HSE06 with spin–orbit coupling run on HgTe in P3221, electrons finished: thermopower S with 1e+18 carriers/cm³ at 600 K = -516 μV K⁻¹, thermopower S with 1e+19 carriers/cm³ at 600 K = -327 μV K⁻¹, thermopower S with 1e+20 carriers/cm³ at 600 K = -173 μV K⁻¹, thermopower S with 1e+21 carriers/cm³ at 600 K = -65 μV K⁻¹
LDA run on ordered CaNi2P0.5As1.5 in P-4m2, S-on-P substitution, substituted fraction x = 1/4 finished: average DOS within approximately ±0.4 eV of the Fermi level = 0.585 states/eV per atom
HSE06 run on ordered Hf0.5Ti0.5Cl3 in P-31c finished: largest absolute integrated magnetization in any Ti atomic sphere = 1.52 μB
r²SCAN run on LaY2Co6 in P6/mmm finished: N(EF) = 0.26 per eV per atom
r2SCAN with spin–orbit coupling run on Cu2ZrSeS2 in C2/m, free carriers (electrons) (remark: The undoped crystal's own electrons and holes change the coefficient by 10 μV/K or more up to 10¹⁸ per cm³ at 600 K and up to 10¹⁹ at 900 K, and the second set's often at heavier doping and lower temperature too. Those values hang on the gap, and on giving electrons and holes the same relaxation time. r2SCAN usually makes a gap too narrow. HSE06 gives these bands a gap of 1.23 eV) finished: maximum power factor divided by relaxation time at 300 K with a Seebeck coefficient magnitude of at least 100 μV/K = 6.8 ×10¹⁰ W/(m K² s)
PET-OMat-S+D3(BJ) (machine-learned potential) run on YScIn2N4 in P2/m finished: lowest ω_opt(Γ) (< 0 if imaginary) = 110.2 cm^-1
BLYP run on Li5InF8 in I-4m2 (remark: doubtful: it includes the strain energy of another functional's geometry) finished: heat of formation = -2.91 eV/atom
r²SCAN run on Mo4Fe3 in P6/mmm finished: unscreened Drude ħω_p = 3.38 eV, ħω of the lowest plasmon = 10.22 eV, localised surface plasmon Q factor (−ε1/ε2) for 633 nm light = 0.24, solar absorptance of an opaque sample = 31 %, visible light transmittance of a 10 nm film = 13 %, width of the energy range where the principal components of Re ε differ in sign = 0.00 eV
r²SCAN run on Hf2ZrCoIr2Al3 in Amm2 finished: electric field gradient Vzz at Zr = 5.73 ×10²¹ V/m², Zr-site field-gradient asymmetry parameter = 0.11
PBEsol run on CsCl-type MnPd, biaxially strained by -3% in the (111) plane (remark: not the ground state) finished: net magnetic moment μ = 2.16 μB/atom
r2SCAN with HSE06 band edges run on Ba3MgSb2O9 in P6_3/mmc, O vacancy, Wyckoff site 6h, x = 0.52, y = 0.04, z = 0.25, growth conditions giving the lowest defect formation energy finished: defect formation energy at mid-gap = 1.39 eV
r²SCAN run on InNb3O9 in P2_1 finished: C44 = 25.8 GPa, C55 = 99.5 GPa, C66 = 14.4 GPa, C15 = -12.7 GPa, C25 = -3.9 GPa, C35 = -34.8 GPa